* Sr4Bi2O (I4/mmm): r²SCAN+rVV10 net moment per formula unit 0.00 μB
* zinc gallium tin nitride ZnGa2SnN4 (No. 7): HSE06 total spin moment 0.00 μB/formula unit
* Nb-Mn-Pd compound NbMnPd6 (No. 123): HSE06 magnetic moment per formula unit 4.84 μB
* AgSbSe (No. 62): r2SCAN total spin moment 0.00 μB/formula unit
* Y-Pt-Al compound YPtAl (No. 62): r2SCAN net magnetic moment 0.00 μB per formula unit
* Mn7F16 (C2/m): r2SCAN (remark: the magnetic order is undecided) magnetic moment 23.0 μB/formula unit
* inverse Heusler Fe2CoSi (No. 216): LDA total spin moment per formula unit 4.69 μB
* Mg7MnO8 (P4/mmm): HSE06 (remark: another spin order may be lower) total spin moment 5.00 μB/formula unit